Computed values

| Crystal | Space group | Functional | Result |
|---|---|---|---|
| Ca2CuRuO6 | P21/c | r2SCAN meta-GGA | computed bandgap 0.21 eV |
| Ir5 Sc2 Si3 | Cmc21 | r2SCAN meta-GGA | mean Bader charge on scandium atoms 1.65 e; mean Bader charge on iridium atoms -1.36 e; mean Bader charge on silicon atoms 1.16 e |